- KPbGaF<sub>6</sub> (P312): r2SCAN shifted to the HSE06 gap + SOC long-wavelength limit of the optical refractive index n<sub>∞</sub> 1.52, high-frequency dielectric constant 2.32, refractive index at a wavelength of 589 nm 1.54, birefringence in the long-wavelength limit 0.044, birefringence Δn at 589 nm 0.045, V<sub>d</sub> 41
- InGeSe (R-3m): r2SCAN+rVV10 and r2SCAN band center of the strongest IR absorption 175 1/cm, maximum IR mode intensity 261 km/mol, combined IR intensity of all vibrational modes 305 km/mol, max. polar LO freq. 231 1/cm
- K<sub>6</sub>NbAs<sub>3</sub>O (P2<sub>1</sub>3): r2SCAN+rVV10 K<sub>0</sub> 22 GPa
- AlB<sub>2</sub>P<sub>3</sub> (P6<sub>3</sub>mc): MS-B86bl photon energy at which the absorption coefficient reaches 10 μm⁻¹ 3.149 eV, reflectance at 589 nm 29.49 %, refractive index at a wavelength of 589 nm 3.372, optical extinction coefficient at a wavelength of 589 nm 0.124, refractive index at a wavelength of 193 nm 2.141, optical extinction coefficient at a wavelength of 193 nm 3.291
- C<sub>10</sub>H<sub>16</sub>F<sub>6</sub>N<sub>10</sub>O<sub>2</sub>Si (P-1): r2SCAN + SOC hole-band spin splitting 0.00 meV, valence-band spin-splitting constant 0.00 eV Å, spin splitting Δ<sub>CB</sub> 0.00 meV, spin-splitting coefficient α<sub>CB</sub> 0.00 eV Å
- Zr<sub>2</sub>Tc<sub>2</sub>C<sub>3</sub> (C2/m): GGA-PBEsol K<sub>0</sub> 236 GPa
- Hf<sub>3</sub>Sn<sub>5</sub>S<sub>12</sub> (P-1): r2SCAN+rVV10 computed bandgap 0.3 eV
- Ca<sub>4</sub>Ag<sub>5</sub>Zn<sub>2</sub> (P2/m): r²SCAN minimum Zn–Zn interatomic distance 2.46 angstrom, Ag–Zn nearest-neighbor distance 2.60 angstrom, minimum Ag–Ag interatomic distance 2.85 angstrom, Ca–Ag nearest-neighbor distance 3.09 angstrom
- Ag<sub>2</sub>Cu<sub>2</sub>O<sub>3</sub> (I4<sub>1</sub>/amd): r²SCAN net magnetic moment μ 0.0 Bohr magnetons per atom
- Pb<sub>8</sub>Cd(BO<sub>3</sub>)<sub>6</sub> (R-3): HSE high-frequency dielectric constant 3.80, RI 1.95, birefringence magnitude 0.135, electronic zero-frequency reflectivity R(0) 0.104, electronic dipole polarizability 58.6 Å³ per formula unit
- Pd3Se2 (R32): r2SCAN with the coupling to phonons Sommerfeld constant from r2SCAN with any spin-orbit coupling correction included 5.43 mJ/(mol K²)
- LaAl4 (Imma): r²SCAN resistivity–mean free path product along the worst axis 32.6 ×10⁻¹⁶ Ω m²
- Fe<sub>3</sub>Ni (I4/mmm): r²SCAN mean Fe Bader volume 11.4 Å3, mean Ni Bader volume 12.4 Å3
- C<sub>4</sub>H<sub>8</sub>N<sub>6</sub>O<sub>2</sub> (P2<sub>1</sub>/c): r2SCAN+rVV10 ΔE<sub>hull</sub> 40 meV/atom, E<sub>coh</sub> per atom 4.62 eV atom⁻¹, ρ<sub>calc</sub> 1.72 g/cm³
- Al<sub>4</sub>GeS<sub>7</sub> (Pmn2<sub>1</sub>): r²SCAN ε<sub>s</sub> 8
- Ta<sub>4</sub>CoCuAl<sub>4</sub> (Amm2): r²SCAN computed bandgap 0.0 eV
- 6H-perovskite Ba<sub>3</sub>ZrIr<sub>2</sub>O<sub>9</sub>: r²SCAN net magnetic moment μ 0.0 Bohr magnetons per atom
- TaVN2 (Pmma): optB86b-vdW cell volume per atom 10 Å^3/atom
- AlN (P42/mnm), at 600 K: r²SCAN a-axis κ<sub>ph</sub> within one 100 nm crystallite 39 W/m·K, phonon thermal conductivity in the b direction inside one 100 nm grain 39 W/m·K, κ<sub>L</sub> along c in a single 100 nm grain 62 W/m·K
- ordered Hg<sub>0.5</sub>Zn<sub>0.5</sub>S (Pmn2<sub>1</sub>), La substituting for Hg, in the growth that favours it most: r2SCAN with HSE06 band edges defect formation energy at mid-gap 0.90 eV
- Ti<sub>2</sub>TaAl<sub>9</sub> (Fmmm): PBEsol+DMFT maximum dynamically screened moment of a d shell in the paramagnetic state 0.140 Bohr magnetons, largest instantaneous d-electron local moment 1.661 Bohr magnetons, mass enhancement factor 1.110
- K<sub>2</sub>MoOCl<sub>5</sub> (I4mm), -1% uniaxial strain along [100]: HSE largest atomic spin magnetic moment 0.904 Bohr magnetons
- CrIr<sub>3</sub> (Pm-3m): r²SCAN magnetization 0.28 T, Fermi-level spin polarization magnitude 46 %, energetic preference for ferromagnetism over the lowest-lying alternative ordering 97 meV per magnetic atom
- Fe-B-Zr glass (12 at.% B and 10 at.% Zr, balance Fe): r²SCAN (remark: a learned potential made the glass) volumetric mass density 7.355 g/cm³, energy of formation ΔE<sub>f</sub> 0.038 eV atom⁻¹
- Ca(SCN)<sub>2</sub> (C2/c), N self-interstitial: r2SCAN with HSE06 band edges number of unpaired spins in charge state +1 0.00, number of unpaired spins in charge state 0 1, number of unpaired spins in charge state -1 0.00, number of unpaired spins in charge state -2 1, number of unpaired spins in charge state -3 0.00
- Ca<sub>3</sub>Fe<sub>2</sub>Si<sub>4</sub>O<sub>14</sub> (C2/c): r2SCAN+U effective DOS N<sub>v</sub> (T = 300 K) 1.4e+20 per cm³, energy separation to the next valence band of the same spin 0.31 eV, energy separation between the spin-up and spin-down valence-band maxima 0.24 eV
- LaSiBO<sub>5</sub> (P3<sub>1</sub>21): r²SCAN ρ<sub>calc</sub> 4.67 g/cm³, formation energy with respect to competing phases -22 meV/atom, E<sub>coh</sub> per atom 6.84 eV atom⁻¹
- interface between Au(001) and tugarinovite-type WO<sub>2</sub>(111): r2SCAN+rVV10 work of separation 1.45 J m⁻², W<sub>ad</sub> (capped at 2γ_metal) 1.45 J m⁻², contact angle (CA) 88 °, interfacial spacing d 2.10 angstrom
- Mn<sub>4</sub>Fe<sub>3</sub>Ga<sub>2</sub> (P-1): r²SCAN minimum Fe–Fe interatomic distance 2.43 angstrom, Fe–Ga nearest-neighbor distance 2.55 angstrom, Mn–Fe nearest-neighbor distance 2.55 angstrom, Mn–Ga nearest-neighbor distance 2.59 angstrom
- C<sub>10</sub>H<sub>6</sub>Ag<sub>2</sub>N<sub>10</sub>O<sub>6</sub> (C2/c): r2SCAN+rVV10 computed bandgap 0.8 eV
- double perovskite Sr<sub>2</sub>NdTaO<sub>6</sub>, F substituting for O, site 4e at 0.18 0.04 0.27: r2SCAN with HSE06 band edges (remark: further charges may be stable; 4f levels left out) E(0/1+) - E<sub>VBM</sub> 4.84 eV, E<sub>CBM</sub> - E(0/1+) 0.43 eV
- Tl<sub>5</sub>CoCl<sub>8</sub> (I-4m2): r2SCAN+U+rVV10 net magnetic moment μ 0.0 Bohr magnetons per atom